DFT (r2SCAN) run on Ag2SbAsSe4 (space group Imma) finished: real permittivity ε′ at 633 nm = 26, optical dielectric constant (imaginary part, 633 nm) = 46
DFT (r2SCAN) run on Ga2Ge2O7 (space group No. 12) finished: ΔE_hull = 82 meV atom⁻¹, cohesive energy per atom = 4.89 eV per atom, density = 5.33 g/cm³
r2SCAN+rVV10 run on C40H32N2O2 (space group No. 5) finished: calculated electronic band gap = 2.14 eV
DFT (r2SCAN) run on Mn2WB4 (space group No. 71) finished: maximum atomic magnetic moment μ_max = 2.17 μ_B, magnetic polarization J = 0.82 T, magnitude of the spin polarization at the Fermi level = 29 %, E(lowest non-FM order) − E(FM) = 19.4 meV per magnetic atom